Computed values

## SrRhO2 (Cmcm)
r²SCAN results
EFG V$_{zz}$ (Sr): -9.09 ×10²¹ V/m²
asymmetry parameter of the electric field gradient at Sr: 0.95
Sr quadrupolar coupling constant C$_{Q}$ (absolute value): 67.1 MHz
highest Sr NQR frequency: 10.3 MHz
EFG V$_{zz}$ (Rh): -5.74 ×10²¹ V/m²
asymmetry parameter of the electric field gradient at Rh: 0.14

## Cr4OF11 (P-1)
r2SCAN+U results
EFG V$_{zz}$ (O): -10.7 ×10²¹ V/m²
asymmetry parameter of the electric field gradient at O: 0.94
O quadrupolar coupling constant C$_{Q}$ (absolute value): 6.65 MHz
highest O NQR frequency: 1.77 MHz

## Nb$_{2}$CrRh$_{9}$ (P4/mmm)
r²SCAN results
EFG V$_{zz}$ (Nb): -0.65 ×10²¹ V/m²
asymmetry parameter of the electric field gradient at Nb: 0.00
Nb quadrupolar coupling constant C$_{Q}$ (absolute value): 5.06 MHz
highest Nb NQR frequency: 0.844 MHz
EFG V$_{zz}$ (Cr): 0.74 ×10²¹ V/m²
asymmetry parameter of the electric field gradient at Cr: 0.00

## Nb$_{3}$SeI$_{4}$Br$_{3}$ (P3m1)
r2SCAN+rVV10 results
EFG V$_{zz}$ (Nb): -9.59 ×10²¹ V/m²
asymmetry parameter of the electric field gradient at Nb: 0.04
Nb quadrupolar coupling constant C$_{Q}$ (absolute value): 74.2 MHz
highest Nb NQR frequency: 12.4 MHz
EFG V$_{zz}$ (Se): -4.02 ×10²¹ V/m²
asymmetry parameter of the electric field gradient at Se: 0.00

## YRu2Ga2C (P4/mmm)
r²SCAN results
EFG V$_{zz}$ (Ga): -2.29 ×10²¹ V/m²
asymmetry parameter of the electric field gradient at Ga: 0.00
Ga quadrupolar coupling constant C$_{Q}$ (absolute value): 9.46 MHz
highest Ga NQR frequency: 4.73 MHz
EFG V$_{zz}$ (C): 2.92 ×10²¹ V/m²
asymmetry parameter of the electric field gradient at C: 0.00

## HfPdGa (P6$_{3}$/mmc)
r²SCAN results
EFG V$_{zz}$ (Hf): -11.4 ×10²¹ V/m²
asymmetry parameter of the electric field gradient at Hf: 0.01
Hf quadrupolar coupling constant C$_{Q}$ (absolute value): 928 MHz
highest Hf NQR frequency: 199 MHz
EFG V$_{zz}$ (Pd): 10.1 ×10²¹ V/m²
asymmetry parameter of the electric field gradient at Pd: 0.01

## Ba$_{2}$SiS$_{4}$ (P2$_{1}$/m)
r2SCAN+rVV10 results
EFG V$_{zz}$ (Si): 0.56 ×10²¹ V/m²
asymmetry parameter of the electric field gradient at Si: 0.83

## KAlBr$_{6}$ (P1)
r2SCAN+rVV10 results
EFG V$_{zz}$ (K): 0.68 ×10²¹ V/m²
asymmetry parameter of the electric field gradient at K: 0.83
K quadrupolar coupling constant C$_{Q}$ (absolute value): 0.991 MHz
highest K NQR frequency: 0.549 MHz
EFG V$_{zz}$ (Al): 0.93 ×10²¹ V/m²
asymmetry parameter of the electric field gradient at Al: 0.67

## Ba$_{2}$TeO$_{5}$ (C2)
r²SCAN results
EFG V$_{zz}$ (Ba): -9.54 ×10²¹ V/m²
asymmetry parameter of the electric field gradient at Ba: 0.31
Ba quadrupolar coupling constant C$_{Q}$ (absolute value): 54.4 MHz
highest Ba NQR frequency: 27.7 MHz
EFG V$_{zz}$ (Te): -3.61 ×10²¹ V/m²
asymmetry parameter of the electric field gradient at Te: 0.80

## Ag2ZnGeSe4 (I-4)
r²SCAN results
EFG V$_{zz}$ (Zn): -0.33 ×10²¹ V/m²
asymmetry parameter of the electric field gradient at Zn: 0.00
Zn quadrupolar coupling constant C$_{Q}$ (absolute value): 0.966 MHz
highest Zn NQR frequency: 0.290 MHz
EFG V$_{zz}$ (Ge): -0.013 ×10²¹ V/m²
asymmetry parameter of the electric field gradient at Ge: 0.00

## C$_{8}$H$_{18}$Cd$_{2}$Cl$_{4}$N$_{2}$O$_{6}$ (P2$_{1}$/c)
r2SCAN+rVV10 results
EFG V$_{zz}$ (N): -2.56 ×10²¹ V/m²
asymmetry parameter of the electric field gradient at N: 0.13
N quadrupolar coupling constant C$_{Q}$ (absolute value): 1.27 MHz
highest N NQR frequency: 0.989 MHz
EFG V$_{zz}$ (Cd): 2.23 ×10²¹ V/m²
asymmetry parameter of the electric field gradient at Cd: 0.62

## SmCrTeO6 (P-31c)
r2SCAN+U results
EFG V$_{zz}$ (Cr): 0.94 ×10²¹ V/m²
asymmetry parameter of the electric field gradient at Cr: 0.02
Cr quadrupolar coupling constant C$_{Q}$ (absolute value): 3.40 MHz
highest Cr NQR frequency: 1.70 MHz
EFG V$_{zz}$ (Te): 2.98 ×10²¹ V/m²
asymmetry parameter of the electric field gradient at Te: 0.04

## monoclinic URh2Tl2S6 (C2/m, no. 12)
r²SCAN results
EFG V$_{zz}$ (Tl): -14.9 ×10²¹ V/m²
asymmetry parameter of the electric field gradient at Tl: 0.16
EFG V$_{zz}$ (Rh): -1.36 ×10²¹ V/m²
asymmetry parameter of the electric field gradient at Rh: 0.92

## LiCdRuF$_{6}$ (P$\bar{3}$1c)
r²SCAN results
EFG V$_{zz}$ (Ru): 19.2 ×10²¹ V/m²
asymmetry parameter of the electric field gradient at Ru: 0.00
Ru quadrupolar coupling constant C$_{Q}$ (absolute value): 213 MHz
highest Ru NQR frequency: 64.0 MHz
EFG V$_{zz}$ (F): 11.7 ×10²¹ V/m²
asymmetry parameter of the electric field gradient at F: 0.44

## C$_{18}$H$_{11}$BrCl$_{2}$N$_{2}$O (P$\bar{1}$)
r2SCAN+rVV10 results
EFG V$_{zz}$ (O): 14.6 ×10²¹ V/m²
asymmetry parameter of the electric field gradient at O: 0.38
O quadrupolar coupling constant C$_{Q}$ (absolute value): 9.06 MHz
highest O NQR frequency: 2.65 MHz
EFG V$_{zz}$ (Br): 71.2 ×10²¹ V/m²
asymmetry parameter of the electric field gradient at Br: 0.06

## Sr$_{2}$FeHfO$_{6}$ (P4/mmm)
r2SCAN+U results
EFG V$_{zz}$ (Sr): -0.03 ×10²¹ V/m²
EFG V$_{zz}$ (Fe): -7.36 ×10²¹ V/m²
asymmetry parameter of the electric field gradient at Fe: 0.00
EFG V$_{zz}$ (Hf): 28.6 ×10²¹ V/m²
asymmetry parameter of the electric field gradient at Hf: 0.00
Hf quadrupolar coupling constant C$_{Q}$ (absolute value): 2329 MHz

## ScMn6As4 (P-6m2)
r²SCAN results
EFG V$_{zz}$ (Sc): -0.43 ×10²¹ V/m²
asymmetry parameter of the electric field gradient at Sc: 0.70
Sc quadrupolar coupling constant C$_{Q}$ (absolute value): 2.30 MHz
highest Sc NQR frequency: 0.467 MHz

## Ag$_{2}$CuRhF$_{6}$ (P2$_{1}$/c)
r²SCAN results
EFG V$_{zz}$ (Rh): -0.90 ×10²¹ V/m²
asymmetry parameter of the electric field gradient at Rh: 0.49

## SrYPuO$_{6}$ (P$\bar{3}$1c)
r2SCAN+U results
EFG V$_{zz}$ (Sr): 1.18 ×10²¹ V/m²
asymmetry parameter of the electric field gradient at Sr: 0.00
Sr quadrupolar coupling constant C$_{Q}$ (absolute value): 8.72 MHz
highest Sr NQR frequency: 1.45 MHz
EFG V$_{zz}$ (Y): 8.53 ×10²¹ V/m²
asymmetry parameter of the electric field gradient at Y: 0.00

## Y$_{5}$Ru$_{2}$Zn (I4/mcm)
r²SCAN results
EFG V$_{zz}$ (Ru): -5.12 ×10²¹ V/m²
asymmetry parameter of the electric field gradient at Ru: 0.16
Ru quadrupolar coupling constant C$_{Q}$ (absolute value): 56.9 MHz
highest Ru NQR frequency: 17.0 MHz
EFG V$_{zz}$ (Zn): 0.14 ×10²¹ V/m²
asymmetry parameter of the electric field gradient at Zn: 0.00

## Fe3Cr2Ti(PO4)6 (P1)
r2SCAN+U results
EFG V$_{zz}$ (Ti): -1.84 ×10²¹ V/m²
asymmetry parameter of the electric field gradient at Ti: 0.98
Ti quadrupolar coupling constant C$_{Q}$ (absolute value): 11.0 MHz
highest Ti NQR frequency: 2.11 MHz

## Zr$_{3}$TaC$_{2}$N$_{2}$ (R$\bar{3}$m)
r²SCAN results
EFG V$_{zz}$ (Ta): -4.75 ×10²¹ V/m²
asymmetry parameter of the electric field gradient at Ta: 0.00
Ta quadrupolar coupling constant C$_{Q}$ (absolute value): 364 MHz
highest Ta NQR frequency: 78.1 MHz
EFG V$_{zz}$ (C): 0.06 ×10²¹ V/m²
asymmetry parameter of the electric field gradient at C: 0.00

## Zr2CuN (Cmcm)
r²SCAN results
EFG V$_{zz}$ (Cu): 3.82 ×10²¹ V/m²
asymmetry parameter of the electric field gradient at Cu: 0.58
Cu quadrupolar coupling constant C$_{Q}$ (absolute value): 20.3 MHz
highest Cu NQR frequency: 10.7 MHz
EFG V$_{zz}$ (N): -0.96 ×10²¹ V/m²
asymmetry parameter of the electric field gradient at N: 0.51

## Sc$_{4}$Zr$_{5}$ (I4/mmm)
r²SCAN results
EFG V$_{zz}$ (Sc): 0.27 ×10²¹ V/m²
asymmetry parameter of the electric field gradient at Sc: 0.50
Sc quadrupolar coupling constant C$_{Q}$ (absolute value): 1.43 MHz
highest Sc NQR frequency: 0.298 MHz